First-principles data

Calculations on Li₂CoW₂O₈ (No. 2) (calculated at 600 K) with r2SCAN+U yield a cutoff frequency for 50% of the phonon heat transport of 67 cm-1 and a cutoff frequency for 90% of the phonon heat transport of 353 cm-1.

With LDA, we obtain for CaZnO2 (R-3m) a lowest zone-center optical phonon frequency (negative if imaginary) of 127.4 cm-1.

Calculations on Li on Mg's site in Mg3ZnTe4 (P-43m) with r2SCAN+rVV10 with HSE06 band edges (remark: further charges may be stable) yield a trap level E_t − E_v (1-/0) of 0.56 eV and a trap depth E_c − E_t (1-/0) of 2.26 eV.

Calculations on half-Heusler YAuPb with r2SCAN (remark: metallic, and in good metals electrons carry most of the heat) yield a bulk-to-shear modulus ratio of 2.05, a longitudinal sound velocity v_L of 3.56 km s⁻¹, a transverse speed of sound of 1.93 km s⁻¹, an average speed of sound of 2.16 km s⁻¹, a θ_Debye of 216 K and a lower limit of lattice thermal conductivity of 0.47 W/(m K).